ordered Ba0.5Sr0.5PtO3 (P21/m)
functional: a learned potential, on slabs that it relaxed and DFT didn't
Wulff-averaged surface energy from slabs optimized by a machine learning interatomic potential without DFT relaxation: 0.88 J/m^2
fractional contribution of the dominant facet family to the Wulff surface area, using MLFF-relaxed rather than DFT-relaxed slabs: 54 %
Wulff shape flatness (MLIP-relaxed slabs, no DFT relaxation): 1.07
equilibrium morphology elongation (slabs optimised with an ML potential, not with DFT): 2.99
sphericity Ψ of the Wulff construction from slabs optimized with a machine-learned interatomic potential and not with DFT: 0.80

B-O5Ta2
functional: a learned potential, on slabs that it relaxed and DFT didn't
Wulff-averaged surface energy from slabs optimized by a machine learning interatomic potential without DFT relaxation: 1.25 J/m^2
fractional contribution of the dominant facet family to the Wulff surface area, using MLFF-relaxed rather than DFT-relaxed slabs: 26 %
Wulff shape flatness (MLIP-relaxed slabs, no DFT relaxation): 1.06
equilibrium morphology elongation (slabs optimised with an ML potential, not with DFT): 1.18
sphericity Ψ of the Wulff construction from slabs optimized with a machine-learned interatomic potential and not with DFT: 0.92